* orthorhombic VNbN₂ (vanadium niobium nitride) in No. 25, on the lattice of TaNbN2: HSE06 computed bandgap 0.0 eV
* tetragonal Ca₂HfRh₅Si₂ (calcium hafnium rhodium silicide) in No. 127: r²SCAN computed bandgap 0.0 eV
* rhombohedral NaSeH in No. 160: HSE06 computed bandgap 3.5 eV
* orthorhombic MgScCrS₄ (magnesium scandium chromium sulfide) in No. 74: r²SCAN computed bandgap 1.7 eV